Crystal	Symmetry	Theory	Result
SmPtP	P-6m2	r²SCAN	resistivity times mean free path along worst axis 20.6 ×10⁻¹⁶ Ω m²
PtSnS4	Imma	PBEsol	formation energy -0.46 eV/atom
Hf2ON2	P1	r2SCAN shifted to the HSE06 gap	refractive index at 589 nm (at 38° from a) 2.57; refractive index at 589 nm (at 17° from c) 2.60; refractive index at 589 nm (at 28° from b) 2.61
Ti4ZnAlO2	P-6m2	r²SCAN	formation energy -1.50 eV/atom
AlLaGe2	Cmcm	r²SCAN	plasma frequency 5.23 eV; rms Fermi velocity 8.17 ×10⁵ m/s; resistivity times mean free path 16.5 ×10⁻¹⁶ Ω m²; lowest plasma frequency 2.74 eV; highest plasma frequency 7.11 eV; resistivity times mean free path along best axis 9.78 ×10⁻¹⁶ Ω m²
GaY2	Pmmn	r²SCAN	mean Bader charge (Y) 1.17 e; mean Bader charge (Ga) -2.34 e
tetragonal barium magnesium disilicate	-	r2SCAN shifted to the HSE06 gap	onset of direct absorption at 1 per μm 6.77 eV; calculated onset above band gap 0.50 eV; onset of direct absorption at 10 per μm 7.40 eV; direct absorption at 589 nm 0.00 per μm; efficiency of an ideal solar cell 0.5 μm thick by direct absorption 0.0 %
ReNa3F8	I4/mmm	r²SCAN	Neel temperature 2.7 K; mean field temperature 6.2 K; Curie Weiss temperature -6.6 K; magnon bandwidth 1.6 meV; fastest magnon speed 0.92 km/s